Simulation summary

## TiHfC (space group R3m), (1,1) superlattice
r2SCAN results
volume: 15.0 Å³ per atom

## PtSrAs (space group P63/mmc)
r2SCAN results
states at Fermi level with spin-orbit coupling: 0.64 per eV per atom

## Li2BiSbTe4 (space group P2/m)
PBEsol results
transverse speed of sound in a polycrystal: 1.824 km/s
elastic Debye temperature: 198.6 K

## tetragonal TiAl (110) on orthorhombic La2TiO5 (010)
r2SCAN+rVV10 results
remark: this method failed a lab check: work of separation
work of separation: 1.07 J/m²

## TiNi2Ga in contact with 3C-SiC (110)
r2SCAN results
interface energy: 1.83 J/m²

## EuTmCuS3 (space group Cmcm)
r2SCAN results
remark: elastically unstable
elastic constant (C44): -4.8 GPa
elastic constant (C55): 41.4 GPa
elastic constant (C66): 52.8 GPa

## amorphous Al23.9Hf13.4O62.7
r2SCAN+rVV10 results
remark: a learned potential made the glass
density: 5.95 g/cm³

## Ba2Zn2AsSbF2 (space group P4mm), neutral Zn vacancy, 32-atom cell, from the pure elements
r2SCAN+rVV10 results
remark: doubtful
formation energy: 1.34 eV

## Al3Cu10Ni (space group P3m1)
r2SCAN results
density of states within about 0.4 eV of the Fermi level: 0.385 states/eV per atom

## Ga5In2Mg5 (space group C2/m)
r2SCAN results
plasma frequency: 6.85 eV
rms Fermi velocity: 10.2 ×10⁵ m/s
resistivity times mean free path: 11.3 ×10⁻¹⁶ Ω m²
lowest plasma frequency: 6.02 eV
highest plasma frequency: 7.27 eV
resistivity times mean free path along best axis: 10.4 ×10⁻¹⁶ Ω m²

## Sr7Zr(BO3)6 (space group R-3), Dy on Sr's site, site 3a at 0 0 0
r2SCAN with HSE06 band edges results
remark: further charges may be stable
unpaired electrons outside 4f shells (charge +1): 0.00
unpaired electrons outside 4f shells (charge 0): 1

## Au5Sb (space group Cmmm)
r2SCAN results
calculated band gap: 0.00 eV

## Al5Ir2Ni5Si3 (space group R3m)
r2SCAN results
density: 7.89 g/cm³
energy above competing phases: 65 meV/atom
cohesive energy: 5.26 eV/atom
states at Fermi level: 0.31 per eV per atom

## orthorhombic Cr3C2 (001) on monoclinic Ca3V2O8 (100)
r2SCAN+rVV10 results
remark: this method failed a lab check: work of separation
work of separation: 1.78 J/m²

## InAg3Ba2 (space group Cm)
r2SCAN results
shear modulus: 12.4 GPa
Young's modulus: 33.2 GPa
Poisson ratio: 0.34
density: 6.75 g/cm³
hydrostatic bulk modulus: 33.0 GPa
universal anisotropy index: 0.58

## P4/nmm LaOBr(001) on Immm Sr2PdO3(001)
r2SCAN+rVV10 with HSE06 band edges results
valence offset (film less substrate): -3.54 eV
conduction offset (film less substrate): -0.543 eV